First-principles data

Q: What does DFT (r2SCAN) give for CsLiLa2O4 (Cmcm, No. 63)?
A: The 11 component of the elastic stiffness tensor in Voigt notation is 158 GPa, the 12 component of the elastic stiffness tensor in Voigt notation is 44.6 GPa, the 13 component of the elastic stiffness tensor in Voigt notation is 45.9 GPa, the 22 component of the elastic stiffness tensor in Voigt notation is 122 GPa, the 23 component of the elastic stiffness tensor in Voigt notation is 59.4 GPa and the 33 component of the elastic stiffness tensor in Voigt notation is 130 GPa.

Task: estimate the DFT (r2SCAN) result for HfPt5Ge (P4/mmm, No. 123).
Answer: 11 component of the elastic stiffness tensor in Voigt notation 320 GPa, 12 component of the elastic stiffness tensor in Voigt notation 191 GPa, 13 component of the elastic stiffness tensor in Voigt notation 168 GPa, 33 component of the elastic stiffness tensor in Voigt notation 329 GPa, 44 component of the elastic stiffness tensor in Voigt notation 85.8 GPa and 66 component of the elastic stiffness tensor in Voigt notation 115 GPa

Q: What does DFT (r2SCAN) give for MoRhSi (Pnma)?
A: The 44 component of the elastic stiffness tensor in Voigt notation is 120 GPa, the 55 component of the elastic stiffness tensor in Voigt notation is 122 GPa and the 66 component of the elastic stiffness tensor in Voigt notation is 167 GPa.

Task: estimate the DFT (r2SCAN) result for Mg8Al3 (P-1, No. 2).
Answer: 11 component of the elastic stiffness tensor in Voigt notation 79.2 GPa, 12 component of the elastic stiffness tensor in Voigt notation 34.7 GPa, 13 component of the elastic stiffness tensor in Voigt notation 29.0 GPa, 22 component of the elastic stiffness tensor in Voigt notation 72.0 GPa, 23 component of the elastic stiffness tensor in Voigt notation 32.0 GPa and 33 component of the elastic stiffness tensor in Voigt notation 78.6 GPa

Task: estimate the DFT (r2SCAN) result for VNi3Rh (Cm).
Answer: 44 component of the elastic stiffness tensor in Voigt notation 146 GPa, 55 component of the elastic stiffness tensor in Voigt notation 90.5 GPa, 66 component of the elastic stiffness tensor in Voigt notation 138 GPa, 15 component of the elastic stiffness tensor in Voigt notation 29.3 GPa, 25 component of the elastic stiffness tensor in Voigt notation -2.6 GPa and 35 component of the elastic stiffness tensor in Voigt notation -33.4 GPa

Task: estimate the DFT (r2SCAN) result for Rb4U3O8(AsO4)2 (P2_1/m, No. 11).
Answer: 11 component of the elastic stiffness tensor in Voigt notation 60.3 GPa, 12 component of the elastic stiffness tensor in Voigt notation 12.0 GPa, 13 component of the elastic stiffness tensor in Voigt notation 12.5 GPa, 22 component of the elastic stiffness tensor in Voigt notation 121 GPa, 23 component of the elastic stiffness tensor in Voigt notation 37.2 GPa and 33 component of the elastic stiffness tensor in Voigt notation 103 GPa

Q: What does DFT (r2SCAN) give for TiCrRuAl (F-43m, No. 216)?
A: The 11 component of the elastic stiffness tensor in Voigt notation is 301 GPa, the 12 component of the elastic stiffness tensor in Voigt notation is 116 GPa and the 44 component of the elastic stiffness tensor in Voigt notation is 128 GPa.

Task: estimate the r2SCAN+rVV10 result for Y6Te2S (C2/m, No. 12).
Answer: 46 component of the elastic stiffness tensor in Voigt notation -10.4 GPa

Task: estimate the r2SCAN+rVV10 and r2SCAN result for AgMgGaTe3 (Cm).
Answer: 46 component of the elastic stiffness tensor in Voigt notation -4.8 GPa

Q: What does DFT (r2SCAN) give for Pd3Au2Ga2 (C2/m, No. 12)?
A: The 11 component of the elastic stiffness tensor in Voigt notation is 156 GPa, the 12 component of the elastic stiffness tensor in Voigt notation is 151 GPa, the 13 component of the elastic stiffness tensor in Voigt notation is 95.3 GPa, the 22 component of the elastic stiffness tensor in Voigt notation is 207 GPa, the 23 component of the elastic stiffness tensor in Voigt notation is 95.1 GPa and the 33 component of the elastic stiffness tensor in Voigt notation is 184 GPa.

Task: estimate the DFT (r2SCAN) result for Y3Ag2Al (P4/mmm).
Answer: 11 component of the elastic stiffness tensor in Voigt notation 102 GPa, 12 component of the elastic stiffness tensor in Voigt notation 51.2 GPa, 13 component of the elastic stiffness tensor in Voigt notation 55.8 GPa, 33 component of the elastic stiffness tensor in Voigt notation 103 GPa, 44 component of the elastic stiffness tensor in Voigt notation 41.4 GPa and 66 component of the elastic stiffness tensor in Voigt notation 45.0 GPa

Task: estimate the DFT (r2SCAN) result for Ca2Cu2Ga (Immm, No. 71).
Answer: 11 component of the elastic stiffness tensor in Voigt notation 105 GPa, 12 component of the elastic stiffness tensor in Voigt notation 56.9 GPa, 13 component of the elastic stiffness tensor in Voigt notation 28.5 GPa, 22 component of the elastic stiffness tensor in Voigt notation 90.3 GPa, 23 component of the elastic stiffness tensor in Voigt notation 26.6 GPa and 33 component of the elastic stiffness tensor in Voigt notation 86.5 GPa

Task: estimate the r2SCAN+U+rVV10 result for ZnMn3O10 (P-1).
Answer: 45 component of the elastic stiffness tensor in Voigt notation -0.5 GPa, 46 component of the elastic stiffness tensor in Voigt notation 2.1 GPa and 56 component of the elastic stiffness tensor in Voigt notation 1.6 GPa

Task: estimate the DFT (r2SCAN) result for Pd6ZnIn5 (Immm, No. 71).
Answer: 11 component of the elastic stiffness tensor in Voigt notation 202 GPa, 12 component of the elastic stiffness tensor in Voigt notation 126 GPa, 13 component of the elastic stiffness tensor in Voigt notation 85.0 GPa, 22 component of the elastic stiffness tensor in Voigt notation 157 GPa, 23 component of the elastic stiffness tensor in Voigt notation 123 GPa and 33 component of the elastic stiffness tensor in Voigt notation 189 GPa

Q: What does DFT (r2SCAN) give for Ba5Sr3 (Pmm2)?
A: The 44 component of the elastic stiffness tensor in Voigt notation is 6.0 GPa, the 55 component of the elastic stiffness tensor in Voigt notation is 5.5 GPa and the 66 component of the elastic stiffness tensor in Voigt notation is 6.0 GPa.

Task: estimate the DFT (r2SCAN) result for LaFeNi (Imma).
Answer: 44 component of the elastic stiffness tensor in Voigt notation 35.6 GPa, 55 component of the elastic stiffness tensor in Voigt notation 15.7 GPa and 66 component of the elastic stiffness tensor in Voigt notation 18.8 GPa

Task: estimate the DFT (r2SCAN) result for Sc6FeGe2 (P-62m, No. 189).
Answer: 11 component of the elastic stiffness tensor in Voigt notation 147 GPa, 12 component of the elastic stiffness tensor in Voigt notation 41.9 GPa, 13 component of the elastic stiffness tensor in Voigt notation 57.2 GPa, 33 component of the elastic stiffness tensor in Voigt notation 111 GPa and 44 component of the elastic stiffness tensor in Voigt notation 65.7 GPa

Q: What does DFT (r2SCAN) give for TaPt3 (Pmmn, No. 59)?
A: The 44 component of the elastic stiffness tensor in Voigt notation is 110 GPa, the 55 component of the elastic stiffness tensor in Voigt notation is 89.9 GPa and the 66 component of the elastic stiffness tensor in Voigt notation is 50.3 GPa.

Q: What does DFT (r2SCAN) give for YMgSi3 (Cmcm)?
A: The 44 component of the elastic stiffness tensor in Voigt notation is 11.4 GPa, the 55 component of the elastic stiffness tensor in Voigt notation is 56.1 GPa and the 66 component of the elastic stiffness tensor in Voigt notation is 21.2 GPa.

Q: What does r2SCAN+rVV10 give for C6H6AgClN4O4 (P-1, No. 2)?
A: The 45 component of the elastic stiffness tensor in Voigt notation is 7.4 GPa, the 46 component of the elastic stiffness tensor in Voigt notation is 4.4 GPa and the 56 component of the elastic stiffness tensor in Voigt notation is 3.1 GPa.

Task: estimate the r2SCAN+U result for Ca2YMoO6 (C2/m, No. 12).
Answer: 44 component of the elastic stiffness tensor in Voigt notation 85.4 GPa, 55 component of the elastic stiffness tensor in Voigt notation 80.9 GPa, 66 component of the elastic stiffness tensor in Voigt notation 42.6 GPa, 15 component of the elastic stiffness tensor in Voigt notation 11.9 GPa, 25 component of the elastic stiffness tensor in Voigt notation -19.2 GPa and 35 component of the elastic stiffness tensor in Voigt notation -23.2 GPa

Q: What does DFT (r2SCAN) give for NaAs (P2_1/c, No. 14)?
A: The 46 component of the elastic stiffness tensor in Voigt notation is -2.4 GPa.

Task: estimate the r2SCAN+rVV10 result for Ba2CaAl2P4 (C2/m, No. 12).
Answer: 11 component of the elastic stiffness tensor in Voigt notation 90.5 GPa, 12 component of the elastic stiffness tensor in Voigt notation 24.3 GPa, 13 component of the elastic stiffness tensor in Voigt notation 26.6 GPa, 22 component of the elastic stiffness tensor in Voigt notation 117 GPa, 23 component of the elastic stiffness tensor in Voigt notation 31.4 GPa and 33 component of the elastic stiffness tensor in Voigt notation 105 GPa

Q: What does DFT (r2SCAN) give for ScZrRu (Cmcm)?
A: The 11 component of the elastic stiffness tensor in Voigt notation is 227 GPa, the 12 component of the elastic stiffness tensor in Voigt notation is 83.8 GPa, the 13 component of the elastic stiffness tensor in Voigt notation is 52.3 GPa, the 22 component of the elastic stiffness tensor in Voigt notation is 187 GPa, the 23 component of the elastic stiffness tensor in Voigt notation is 77.3 GPa and the 33 component of the elastic stiffness tensor in Voigt notation is 179 GPa.

Q: What does DFT (r2SCAN) give for Ag3MoO3F3 (R3, No. 146)?
A: The 15 component of the elastic stiffness tensor in Voigt notation is -4.0 GPa.

Q: What does DFT (r2SCAN) give for BaZn2Al4 (Cmmm, No. 65)?
A: The 11 component of the elastic stiffness tensor in Voigt notation is 71.7 GPa, the 12 component of the elastic stiffness tensor in Voigt notation is 61.1 GPa, the 13 component of the elastic stiffness tensor in Voigt notation is 34.9 GPa, the 22 component of the elastic stiffness tensor in Voigt notation is 72.7 GPa, the 23 component of the elastic stiffness tensor in Voigt notation is 52.8 GPa and the 33 component of the elastic stiffness tensor in Voigt notation is 78.9 GPa.

Task: estimate the DFT (r2SCAN) result for Pd2Au3In2 (C2/m, No. 12).
Answer: 11 component of the elastic stiffness tensor in Voigt notation 183 GPa, 12 component of the elastic stiffness tensor in Voigt notation 129 GPa, 13 component of the elastic stiffness tensor in Voigt notation 112 GPa, 22 component of the elastic stiffness tensor in Voigt notation 162 GPa, 23 component of the elastic stiffness tensor in Voigt notation 114 GPa and 33 component of the elastic stiffness tensor in Voigt notation 159 GPa

Q: What does DFT (r2SCAN) give for Ni2SnBi (Pmmn, No. 59)?
A: The 11 component of the elastic stiffness tensor in Voigt notation is 171 GPa, the 12 component of the elastic stiffness tensor in Voigt notation is 83.7 GPa, the 13 component of the elastic stiffness tensor in Voigt notation is 86.8 GPa, the 22 component of the elastic stiffness tensor in Voigt notation is 174 GPa, the 23 component of the elastic stiffness tensor in Voigt notation is 82.5 GPa and the 33 component of the elastic stiffness tensor in Voigt notation is 163 GPa.

Q: What does DFT (r2SCAN) give for Ba2Pt2Au (Immm)?
A: The 44 component of the elastic stiffness tensor in Voigt notation is 18.6 GPa, the 55 component of the elastic stiffness tensor in Voigt notation is 13.8 GPa and the 66 component of the elastic stiffness tensor in Voigt notation is 32.6 GPa.

Q: What does DFT (r2SCAN) give for Nb5Ir4Zn (P4/mmm, No. 123)?
A: The 11 component of the elastic stiffness tensor in Voigt notation is 394 GPa, the 12 component of the elastic stiffness tensor in Voigt notation is 148 GPa, the 13 component of the elastic stiffness tensor in Voigt notation is 167 GPa, the 33 component of the elastic stiffness tensor in Voigt notation is 366 GPa, the 44 component of the elastic stiffness tensor in Voigt notation is 132 GPa and the 66 component of the elastic stiffness tensor in Voigt notation is 46.1 GPa.

Task: estimate the DFT (r2SCAN) result for Sr3Mg2P4 (C2/m, No. 12).
Answer: 44 component of the elastic stiffness tensor in Voigt notation 35.2 GPa, 55 component of the elastic stiffness tensor in Voigt notation 34.9 GPa, 66 component of the elastic stiffness tensor in Voigt notation 32.7 GPa, 15 component of the elastic stiffness tensor in Voigt notation 0.5 GPa, 25 component of the elastic stiffness tensor in Voigt notation -6.7 GPa and 35 component of the elastic stiffness tensor in Voigt notation 10.5 GPa

Task: estimate the r2SCAN+U result for Co2GeO3 (P-1, No. 2).
Answer: 45 component of the elastic stiffness tensor in Voigt notation 6.2 GPa, 46 component of the elastic stiffness tensor in Voigt notation 2.5 GPa and 56 component of the elastic stiffness tensor in Voigt notation 6.6 GPa